Calculated properties

Fe8SbAs2P in Imm2 / PBEsol+SOC (remark: another spin order may be lower) / magnetic moment 12.64 μB/formula unit
rhombohedral lanthanum ferrite in R-3c, #167 / r²SCAN / total spin moment per formula unit 0.00 μB
Mo3Sc2N6 in P6_3/mcm, #193 / r²SCAN / total magnetic moment 0.00 μB per formula unit
MnSe in P63/mmc / BLYP / magnetic moment 0.00 μB/formula unit